When the palladium gold oxide Pd2AuO4 in #88 is calculated with r2SCAN, the Pd 4d partial density of states at the Fermi level per eV per Pd atom is 0.32, the Au 5d partial density of states at the Fermi level per eV per Au atom is 0.054 and the O 2p partial density of states at the Fermi level per eV per O atom is 0.11.
We ran r2SCAN with HSE06 band edges on Tm on Li's site in Li2TaNbO6 in R3 (site 3a at 0 0 0) (remark: further charges may be stable) and found that its number of unpaired electrons outside 4f shells in charge state +2 is 0.00 and its number of unpaired electrons outside 4f shells in charge state +1 is 1.
We ran HSE06 on a random substitutional alloy of In5.25Ga1.75Te10 in #155 and found that its gap from the valence-band maximum to the conduction-band edge at zone-boundary k = (0.5, 0, 0.5) is 1.78 eV and its separation between the VBM and the conduction-band edge close to wave vector (0, 0.6, 0.48) is 1.84 eV.
We ran r2SCAN on a neutral Bi-on-La antisite defect in La-Pd-Bi compound La2Pd2Bi in #127 (30-atom supercell) and found that its displacement d_max of the most displaced host atom is 0.374 Å.
When MnAlSi in P4/nmm is calculated with r2SCAN, the modulus of elasticity in shear is 81.6 GPa, the E is 204 GPa, the Poisson ratio (ν) is 0.25, the density ρ is 4.37 g/cm3, the modulus of hydrostatic compression is 134 GPa and the universal elastic anisotropy index is 0.49.
When La3AsTe6 in #36 is calculated with r2SCAN+rVV10, the principal component of the electric field gradient at the arsenic site is 3.65 ×10²¹ V/m², the EFG asymmetry parameter η at the As site is 0.66, the As quadrupolar coupling constant C_Q (absolute value) is 27.4 MHz and the highest zero-field quadrupole resonance frequency of the As nuclei is 14.7 MHz.
We ran r2SCAN on the Rb-Au-Tl compound RbAu2Tl2 in #12 and found that its perceptual lightness L* is 75, its CIELAB a* (+ red, − green) is 7, its b* (CIELAB color) is 1 and its chroma (C*_ab) is 7.
We ran HSE06 + spin-orbit coupling on holes in Bi3W2SbO12 in P1 and found that its max. power factor/τ (T = 300 K) is 6.3 ×10¹⁰ W/(m K² s), its max. power factor/τ (T = 600 K) is 8.2 ×10¹⁰ W/(m K² s) and its max. power factor/τ (T = 900 K) is 7.4 ×10¹⁰ W/(m K² s).
When Pu2O2S (P-3m1) is measured, the density is 9.95 g/cm³ (X-ray). We ran r2SCAN on Pu2O2S in #164 and found that its density ρ is 10.18 g/cm3, its E_hull (compound itself excluded from the hull) is -80 meV/atom and its cohesive energy per atom is 6.15 eV atom⁻¹.
When TbOCl in #129 (temperature: 300 K) is calculated with r2SCAN, the ω at 50% κ_ph accumulation is 83 cm-1 and the ω at 90% κ_ph accumulation is 427 cm-1.
We ran r2SCAN on the (001) face of europium germanide EuGe2 in #65 (top layer 2 Ge, then Eu and, on the other side, top layer Eu, then 2 Ge) and found that its avg. surface energy γ_s is 1.12 J m⁻² and its tensile surface stress averaged over both faces and all in-plane directions is 0.9 N/m.
When the silver tantalum telluride Ag3TaTe4 in #215 is calculated with HSE06 + spin-orbit coupling, the 900 K conductivity-to-relaxation-time ratio (undoped) is 0.00021 ×10¹⁸ per Ω m s.
When NaYSiS4 in #4 is calculated with r2SCAN, the electron effective mass m* is 1.60 m0.
We ran DD-r2SCANH with spin-orbit coupling on Zn2TeI3 in #14 and found that its calculated E_gap is 3.20 eV.
When n-type carriers in Cu2HgSnSe2S2 in #5 is calculated with r2SCAN + spin-orbit coupling (remark: The undoped crystal's own electrons and holes change the coefficient by 10 μV/K or more up to 10¹⁸ per cm³ at 300 K, up to 10¹⁹ at 600 K and up to 10¹⁹ at 900 K, and the second set's often at heavier doping and lower temperature too. Those values hang on the gap, and on giving electrons and holes the same relaxation time. r2SCAN can close a real gap. HSE06 gives these bands a gap of 0.49 eV), the Seebeck coefficient S at T = 600 K and doping concentration 1e+18 cm⁻³ is -44 μV/K, the Seebeck coefficient S at T = 600 K and doping concentration 1e+19 cm⁻³ is -73 μV/K and the Seebeck coefficient S at T = 600 K and doping concentration 1e+20 cm⁻³ is -85 μV/K.
We ran DD-r2SCANH with spin-orbit coupling on K2Hg2O2(O2) in #65 and found that its bandgap difference (lowest direct − fundamental, DD-r2SCANH) is 0.00 eV.
When electrons in Bi2(SO4)3 in R-3 is calculated with HSE06 + spin-orbit coupling, the max. power factor/τ (T = 300 K) is 5.1 ×10¹⁰ W/(m K² s), the max. power factor/τ (T = 600 K) is 4.9 ×10¹⁰ W/(m K² s) and the max. power factor/τ (T = 900 K) is 4.2 ×10¹⁰ W/(m K² s).
We ran r2SCAN on the Ca-Pd-Pt-Al compound Ca2Pd3PtAl4 in #115 and found that its E_f is -0.87 eV atom⁻¹.
We ran r2SCAN+rVV10 on Fdd2 Sr3P4(010) on Fddd BaAu2P4(111) and found that its minimum atom–atom distance between film and substrate is 2.27 Å and its interface dipole potential step ΔV is -0.767 eV.
We ran r2SCAN+rVV10 on C7H6Br2N4Zn in P21/c and found that its principal component of the electric field gradient at the zinc site is 2.42 ×10²¹ V/m², its EFG asymmetry parameter η at the Zn site is 0.90, its Zn quadrupolar coupling constant C_Q (absolute value) is 7.12 MHz and its highest zero-field quadrupole resonance frequency of the Zn nuclei is 1.91 MHz.
When the Sr-Ca-Zn compound SrCa6Zn2 in #12 is calculated with r2SCAN, the second-order elastic constant C46 is -3.0 GPa.
We ran r2SCAN on ordered AlAs0.25Sb0.75 in #38 (1 GPa) and found that its volume is 27.4 A^3/atom.
When the XPS F 1s signal of Sr3P2F in #15 is calculated with HSE06, the BE relative to the VBM is 683.68 eV.
We ran r2SCAN on the (101) face of nickel palladium aluminum phosphide Ni4PdAlP in #123 (top layer a half layer of Pd, then Ni) and found that its work function Φ is 4.36 eV.
We ran PBEsol on the Ti-Pt-Al compound Ti2PtAl3 in #166 and found that its volume is 15.4 A^3/atom.
When Sc8Se3S4 in #12 is calculated with r2SCAN, the unscreened plasma energy of the conduction electrons is 2.65 eV, the minimum unscreened plasma energy over polarizations is 2.43 eV, the plasmonic quality factor −ε_1/ε_2 at 633 nm is 0.76, the opaque-surface solar absorptance α_sol is 42 %, the T_vis of a 10 nm film is 52 % and the avg. Im ε_inter for λ from 800 to 2500 nm is 32.
We ran HSE06 on a neutral In-site vacancy in indium gallium aluminum arsenide InGa4AlAs6 in #6 (vs. pure elements, 48 atoms/cell) (remark: doubtful: it includes the strain energy of another functional's geometry) and found that its energy of formation is 3.83 eV.
When a tetragonal WO3 (001)/monoclinic HfSe3 (001) stack is calculated with r2SCAN+rVV10 with HSE06 band edges, the VBO (WO3 − HfSe3) is -2.37 eV and the CBO (WO3 − HfSe3) is -1.54 eV.
We ran r2SCAN on Nb4AuC2S in #187 and found that its real part of the relative permittivity at 633 nm is -4.3 and its absorptive part ε_2 of the complex permittivity for 633 nm light is 18.
When half-Heusler TiIrSb in F-43m is calculated with r2SCAN (remark: signs depend on the cell's orientation), the d14 coefficient for second-harmonic generation is -16.8 pm/V.
We ran r2SCAN+rVV10 on the lithium barium tin telluride Li2BaSnTe4 in #121 and found that its electron effective mass m* is 0.34 m0.
When ordered Cs0.5K0.5EuBi in #99 is calculated with r2SCAN+rVV10, the E_hull is 43 meV/atom, the cohesive energy per atom is 2.75 eV atom⁻¹, the density ρ is 5.48 g/cm3 and the energy of formation including the spin-orbit interaction is -0.804 eV atom⁻¹.